Simulation summary

Ga1 N3 Sr3 in P63/m by DFT (r2SCAN) => peak center of the strongest Raman line 135 1/cm, area % of the strongest Raman peak 36, differential Raman cross section per unit volume of the strongest line 1300 ×10⁻⁹ per cm per sr, sum of the scattering efficiencies of all Raman lines 3500 ×10⁻⁹ per cm per sr, average high-frequency dielectric constant ε∞ 6.07